Formula & Symmetry & Method & V/N [Å3/atom] \\
\hline
Fe2Co2Pt3 & Cmmm & r²SCAN & 13.3 \\